[r2SCAN+rVV10] Fd-3m C(111) on Fm-3m MgO(100): shortest distance across = 1.48 Å
[rMS-RPBEl] Cu3InTiSe4 (P-43m): formation energy = -0.4 eV per atom
[r2SCAN+U+rVV10 and HSE06] TlMo2O2Cl7 (Pmmn): electronic permittivity = 3.51, ionic permittivity = 4.04, refractive index = 1.87, birefringence = 0.065, reflectance below the gap = 0.093, electronic polarisability = 31.5 Å³ per formula unit
[HSE06+SOC] CaZn2Sb2 (P-3m1), electrons in the conduction band: Seebeck coefficient at 300 K (doping 1e+18 per cm³) = -408 μV/K, Seebeck coefficient at 300 K (doping 1e+19 per cm³) = -232 μV/K, Seebeck coefficient at 300 K (doping 1e+20 per cm³) = -110 μV/K, Seebeck coefficient at 300 K (doping 1e+21 per cm³) = -26 μV/K